Simulation summary

1. BaY2CoO5 (Pnma): DFT-HSE06 electronic permittivity 4.19, refractive index 2.05, birefringence 0.032, reflectance below the gap 0.118, electronic polarisability 15.3 Å³ per formula unit
2. NH5FeP3O10 (C2/c): DFT-HSE06 electronic permittivity 2.55, refractive index 1.60, birefringence 0.059, reflectance below the gap 0.053, electronic polarisability 18.1 Å³ per formula unit
3. rhombohedral La$_4$Sr$_3$O$_9$ (#146): DFT-r2SCAN electronic permittivity 3.79, ionic permittivity 32.6, refractive index 1.95, birefringence 0.011, reflectance below the gap 0.103, electronic polarisability 34.3 Å³ per formula unit
4. trigonal BaGeIrO$_6$ (#149): r²SCAN and HSE06 electronic permittivity 4.72, ionic permittivity 9.20, refractive index 2.17, birefringence 0.424, reflectance below the gap 0.137, electronic polarisability 17.4 Å³ per formula unit
5. Cr3BO6 (Pnma): DFT-HSE06 electronic permittivity 4.53, refractive index 2.13, birefringence 0.053, reflectance below the gap 0.130, electronic polarisability 11.9 Å³ per formula unit
6. rhombohedral molybdenum ditelluride (#160): HSE06+D3 electronic permittivity 16.60, lowest optical vibration at Γ 131 cm⁻¹, highest vibration at Γ, with the longitudinal shift 314 cm⁻¹; vs measured: MoTe2 (2H, P63/mmc): electronic permittivity 8.4 (along c, from reflectance at 1.6 um, at liquid-nitrogen temperature)
7. tetragonal gallium(III) telluride (#109): r²SCAN and r²SCAN+rVV10 electronic permittivity 7.23, ionic permittivity 2.23, refractive index 2.69, birefringence 0.115, reflectance below the gap 0.210, electronic polarisability 27.9 Å³ per formula unit
8. monoclinic Ga$_{10}$Ba$_3$GeO$_{20}$ (#12): DFT-HSE06 electronic permittivity 3.29, refractive index 1.81, birefringence 0.028, reflectance below the gap 0.083, electronic polarisability 46.7 Å³ per formula unit
9. tetragonal RbCO (#139): DFT-r2SCAN electronic permittivity 2.67, lowest optical vibration at Γ 35 cm⁻¹, highest vibration at Γ, with the longitudinal shift 2270 cm⁻¹, lowest polar vibration 133 cm⁻¹, static birefringence 0.444
10. zincblende beryllium sulfide (#216): DFT-r2SCAN electronic permittivity 4.94, ionic permittivity 2.12, refractive index 2.22, birefringence 0.000, reflectance below the gap 0.144, electronic polarisability 3.91 Å³ per formula unit